Calculated properties

Within r²SCAN, PdRhIrS4 in #74 is found to have a stiffness coefficient c44 of 33.0 GPa, a stiffness coefficient c55 of 34.0 GPa and a stiffness coefficient c66 of 23.7 GPa.